compound  space group  case  method  result
hexagonal AlTi2V2N3  P63/mmc, No. 194  -  r²SCAN  energy above hull (E_hull) 11 meV per atom; cohesive energy per atom 6.01 eV per atom; density of states at the Fermi level 0.25 per eV per atom; unrenormalised electronic heat capacity coefficient 4.80 mJ/(mol K²); ρ_calc 5.14 g cm⁻³
rhombohedral V2IrC (11-20) surface  R3m, No. 160  4.2 Å film  PBEsol+DMFT  Sommerfeld coefficient 14.636 mJ/(mol K²)